Heusler Co2MnSi (space group Fm-3m, no. 225) was studied in r2SCAN meta-GGA, where its unit cell volume equals 174.1 Å³ and its number of atoms in the cell equals 16.
Zr4Ag (space group C2/m, no. 12) was studied in DFT (PBEsol), where its unit-cell volume (Z = 2) equals 211.2 Å³.
Within r2SCAN meta-GGA, FeAlN (space group P4/mmm) is found to have a unit-cell volume of 87.66 Å³ and a number of formula units Z of 3.
Within r²SCAN+D4, LiB3O5 (space group P1) is found to have a unit cell volume of 71.73 Å³ and a number of formula units Z of 1.
Zn2Al2Se5 (space group P-3m1, no. 164) was studied in HSE06+D3, where its unit cell volume equals 201.8 Å³ and its number of atoms in the cell equals 9.
Cd2GeSn3Se6 (space group C2/m) was studied in DFT (PBEsol), where its unit-cell volume (24 atoms) equals 580.2 Å³ and its volume per atom equals 24.18 Å³.
K2PtS2 (space group Cmc21) was studied in vdW-DF3-opt1, where its unit cell volume equals 479.3 Å³ and its number of formula units Z equals 4.
Ga4OSe5 (space group P1) was studied in r2SCAN meta-GGA, where its volume of the unit cell equals 240.4 Å³ and its number of formula units Z equals 1.
YNiLiSi2 (space group I-4m2, no. 119) was studied in MACE-MPA-0 (machine-learned potential), where its volume of the conventional unit cell (Z = 2) equals 159.9 Å³.
TaNbN2 (space group I41/amd, no. 141) was studied in DFT (PBEsol), where its unit cell volume equals 167.9 Å³ and its number of formula units Z equals 4.
Within r²SCAN+rVV10, CuGa3As2Te2 (space group C2) is found to have a volume of the unit cell (16 atoms) of 396.0 Å³.
Within r2SCAN meta-GGA, CsYSc2Te4 (space group R3m) is found to have a volume of the unit cell (hexagonal axes) of 775.4 Å³, a number of formula units Z of 3 and a volume per atom of 32.31 Å³.
Within r2SCAN meta-GGA, FrTl2Cl3 (space group I4/mmm, no. 139) is found to have a conventional cell volume of 453.7 Å³ and a number of atoms in the cell of 12.
Within DFT (PBEsol), CrTa4NbB6 (space group P2/m, no. 10) is found to have a unit cell volume (12 atoms) of 136.6 Å³.
ScPd2Au (space group P4/mmm) was studied in BEEF-vdW, where its volume of the conventional unit cell equals 67.94 Å³ and its number of formula units Z equals 1.
Within r²SCAN+U, Mg5VO6 (space group C2/m) is found to have a unit cell volume of 227.0 Å³ and a number of formula units Z of 2.
Within HSE06 hybrid DFT, CsHSe (space group P-1, no. 2) is found to have a volume of the conventional unit cell of 210.5 Å³ and a number of atoms in the cell of 6.
ordered Ga0.5Al0.5P (space group P3m1, no. 156) was studied in r2SCAN meta-GGA, where its cell volume (4 atoms) equals 81.51 Å³.
Within r2SCAN meta-GGA, Ti3Ta2NbMo3Al3 (space group Cmm2, no. 35) is found to have a unit-cell volume (Z = 2) of 393.1 Å³.
BaY2Ag3 (space group P4/mmm, no. 123) was studied in PET-OMat-S (machine-learned potential), where its unit cell volume equals 163.3 Å³, its number of formula units Z equals 1 and its volume per atom equals 27.21 Å³.
NiAs-type BeTe was studied in rSCAN, where its cell volume (4 atoms) equals 77.69 Å³.
Within DFT (PBE), Mg2Ni3Si (space group R-3m) is found to have a unit cell volume (hexagonal axes) of 240.1 Å³ and a number of atoms in the cell of 18.
Within MACE-MPA-0 (machine-learned potential), Ba2PbAs2 (space group Cmc21, no. 36) is found to have a cell volume V (20 atoms) of 702.6 Å³ and a volume per atom of 35.13 Å³.
Within r2SCAN meta-GGA, LiV3O8 (space group P21/m, no. 11) is found to have a conventional cell volume (Z = 2) of 269.3 Å³.
Within PBE+U, Cs3Fe2NiF9 (space group C2, no. 5) is found to have a unit-cell volume (30 atoms) of 533.4 Å³.
Ti6AgTe2 (space group P-62m, no. 189) was studied in DFT (PBEsol), where its unit cell volume equals 160.7 Å³ and its number of formula units Z equals 1.
Within r²SCAN+rVV10, LiW2O4IBr4 (space group P-1, no. 2) is found to have a volume of the conventional unit cell of 1095 Å³, a number of atoms in the cell of 48 and a volume per atom of 22.82 Å³.
Within r2SCAN meta-GGA, MgTe2O5 (space group Pbcn, no. 60) is found to have a unit cell volume of 467.2 Å³ and a number of formula units Z of 4.
YB3O6 (space group Cccm) was studied in r²SCAN+rVV10, where its conventional cell volume (Z = 4) equals 388.0 Å³.
AuInAs2 (space group P4/mmm, no. 123) was studied in DFT (PBEsol), where its cell volume (4 atoms) equals 81.12 Å³.
BaSrPtH6 (space group Pcca) was studied in r2SCAN meta-GGA, where its unit cell volume equals 476.3 Å³ and its number of formula units Z equals 4.
Within DFT (PBEsol), ordered Hf0.5Ti0.5O2 (space group I41md, no. 109) is found to have a unit cell volume of 273.6 Å³ and a number of atoms in the cell of 24.